Computed values

r2SCAN and HSE06 run on Sm3MnGaS7 (space group P6_3, No. 173) finished: wavenumber of the most intense infrared band = 204 cm^-1, integrated IR intensity (strongest peak) = 1268 km/mol, total intensity of the IR-active modes = 5647 km/mol, max. polar LO freq. = 398 cm^-1